Calculated properties

[HSE06 hybrid DFT] Sr3Ca5Te8 in R-3m: electronic permittivity = 5.58, refractive index = 2.36, birefringence = 0.002, reflectance below the gap = 0.164, electronic polarisability = 78.1 Å³ per formula unit
[r2SCAN meta-GGA] Ba3SrMg2Te2O12 in R3m: electronic permittivity = 3.67, lowest optical vibration at Γ = 84 cm⁻¹, highest vibration at Γ, with the longitudinal shift = 753 cm⁻¹
[r2SCANh] NdTiTaO6 in C2: electronic permittivity = 4.38, lowest optical vibration at Γ = 78 cm⁻¹, highest vibration at Γ, with the longitudinal shift = 822 cm⁻¹
[PBEsol+U] potassium hexachloroniobate(IV) (K2NbCl6) in P4/mnc (remark: has imaginary modes): electronic permittivity = 3.16, ionic permittivity = 6.25, refractive index = 1.78, birefringence = 0.027, reflectance below the gap = 0.078, electronic polarisability = 24.4 Å³ per formula unit
[r2SCAN and r2SCAN+rVV10] K3NbSe4 in Pnma: electronic permittivity = 4.21, ionic permittivity = 4.03, refractive index = 2.05, birefringence = 0.062, reflectance below the gap = 0.119, electronic polarisability = 31.5 Å³ per formula unit
[HSE06 hybrid DFT] Pb3Fe2F12 in P-1: electronic permittivity = 2.97, refractive index = 1.72, birefringence = 0.031, reflectance below the gap = 0.071, electronic polarisability = 22.7 Å³ per formula unit
[HSE06 hybrid DFT] α-trimagnesium diarsenide: electronic permittivity = 7.20, refractive index = 2.68, birefringence = 0.000, reflectance below the gap = 0.209, electronic polarisability = 19.0 Å³ per formula unit
[r2SCAN and r2SCAN+rVV10] CuH10C10P2O2I in C2: electronic permittivity = 3.52, ionic permittivity = 0.52, refractive index = 1.88, birefringence = 0.279, reflectance below the gap = 0.093, electronic polarisability = 34.3 Å³ per formula unit
[r2SCAN meta-GGA] tribarium silicate (Ba3SiO5) in P-43m: electronic permittivity = 3.31, ionic permittivity = 11.5, refractive index = 1.82, birefringence = 0.000, reflectance below the gap = 0.085, electronic polarisability = 17.2 Å³ per formula unit
[r2SCAN+U and HSE06] CuFeO(PO4) in Pnma: electronic permittivity = 3.93, ionic permittivity = 6.75, refractive index = 1.98, birefringence = 0.098, reflectance below the gap = 0.108, electronic polarisability = 10.2 Å³ per formula unit
[r2SCAN meta-GGA] discandium trisulfide (Sc2S3) in P-1: electronic permittivity = 7.04, ionic permittivity = 12.5, refractive index = 2.65, birefringence = 0.119, reflectance below the gap = 0.205, electronic polarisability = 17.1 Å³ per formula unit
[PBEsol+U] columbite-type nickel(II) niobate: electronic permittivity = 5.73, ionic permittivity = 18.2, refractive index = 2.39, birefringence = 0.132, reflectance below the gap = 0.169, electronic polarisability = 14.6 Å³ per formula unit
[r2SCAN and r2SCAN+rVV10] Hg3ZrSe2Cl6 in P21/c: electronic permittivity = 4.72, ionic permittivity = 7.87, refractive index = 2.17, birefringence = 0.220, reflectance below the gap = 0.137, electronic polarisability = 42.7 Å³ per formula unit
[r2SCANh] strontium monoaluminate (SrAl2O4) in P21: electronic permittivity = 2.69, lowest optical vibration at Γ = 72 cm⁻¹, highest vibration at Γ, with the longitudinal shift = 949 cm⁻¹
[r2SCAN meta-GGA] KErO2 in R-3m: electronic permittivity = 3.34, ionic permittivity = 9.76, refractive index = 1.83, birefringence = 0.131, reflectance below the gap = 0.086, electronic polarisability = 6.51 Å³ per formula unit
[r2SCAN meta-GGA] silver zinc phosphate (AgZnPO4) in P21/c: electronic permittivity = 2.95, ionic permittivity = 3.91, refractive index = 1.72, birefringence = 0.010, reflectance below the gap = 0.070, electronic polarisability = 9.25 Å³ per formula unit